HSE run on 4H-silicon carbide, silicon-on-carbon antisite next to a titanium dopant on a silicon site finished: binding energy (positive if they attract) (Si_C(+1) + Ti_Si(0) + 2 h⁺ → Si_C–Ti_Si(+3)) = 1.31 eV, binding energy (positive if they attract) (Si_C(+1) + Ti_Si(0) → Si_C–Ti_Si(+1)) = 0.77 eV, binding energy (positive if they attract) (Si_C(0) + Ti_Si(0) → Si_C–Ti_Si(0)) = 0.38 eV, binding energy (positive if they attract) (Si_C(0) + Ti_Si(-1) → Si_C–Ti_Si(-1)) = 0.47 eV
HSE run on beta-gallia (C2/m), gallium monovacancy next to the hydrogen interstitial (remark: v_Ga–H_i can rearrange into a lower defect; the host may rearrange around v_Ga(-2); v_Ga can rearrange into a lower defect) finished: binding energy (positive if they attract) (Fermi level at mid-gap) = 2.30 eV
HSE run on cubic scandium(III) oxide, silicon dopant on a scandium site next to an oxygen monovacancy finished: binding energy (positive if they attract) (Fermi level at the host's own trapped hole's level) = 0.67 eV, binding energy (positive if they attract) (Fermi level at mid-gap) = 0.67 eV, binding energy (positive if they attract) (Fermi level at the conduction band's bottom) = 1.87 eV, binding energy (positive if they attract) (between neutral defects) = 1.02 eV
PBE0 run on AlN (aluminum nitride), boron dopant on an aluminum site next to an yttrium dopant on an aluminum site finished: binding energy (positive if they attract) (B_Al(+1) + Y_Al(0) → B_Al–Y_Al(+1)) = 0.76 eV, binding energy (positive if they attract) (B_Al(0) + Y_Al(0) → B_Al–Y_Al(0)) = 0.42 eV
r²SCAN run on zircon-type hafnium orthosilicate, titanium dopant on a hafnium site next to an oxygen monovacancy finished: binding energy (positive if they attract) (Ti_Hf(0) + v_O(+2) → Ti_Hf–v_O(+2)) = 0.42 eV, binding energy (positive if they attract) (Ti_Hf(0) + v_O(+1) → Ti_Hf–v_O(+1)) = 0.55 eV, binding energy (positive if they attract) (Ti_Hf(0) + v_O(0) → Ti_Hf–v_O(0)) = 0.42 eV, binding energy (positive if they attract) (Ti_Hf(-1) + v_O(0) → Ti_Hf–v_O(-1)) = 0.31 eV, binding energy (positive if they attract) (Ti_Hf(-2) + v_O(0) → Ti_Hf–v_O(-2)) = 1.04 eV
r²SCAN run on h-boron nitride, boron monovacancy next to a nitrogen monovacancy (remark: the host may rearrange around v_B–v_N(+1); v_B can rearrange into a lower defect) finished: binding energy (positive if they attract) (v_B(0) + v_N(+1) → v_B–v_N(+1)) = 3.38 eV
PBE0 run on alpha-quartz silicon dioxide (P3221), germanium dopant on a silicon site next to an oxygen self-interstitial finished: binding energy (positive if they attract) (Ge_Si(0) + O_i(0) → Ge_Si–O_i(0)) = 0.06 eV
r²SCAN run on alpha-Al2O3 (R-3c), C on Al's site next to a vacancy of Al (remark: C_Al–v_Al(-3) may not be converged; v_Al can rearrange into a lower defect) finished: binding energy (positive if they attract) (C_Al(0) + v_Al(-3) → C_Al–v_Al(-3)) = 0.90 eV